Calculated properties

- orthorhombic perovskite BaTiO$_{3}$: r2SCAN constant-volume temperature coefficient of the bandgap at room temperature -0.20 meV/K, electron-phonon zero-point renormalization of the band gap (fixed lattice) -414 meV, electron-phonon renormalization of the band gap at room temperature (fixed lattice) -421 meV
- cubic Cs$_{2}$NaTlBr$_{6}$ (cesium sodium thallium bromide) (space group Fm$\bar{3}$m): r2SCAN+rVV10 highest NQR transition frequency for Br 108 MHz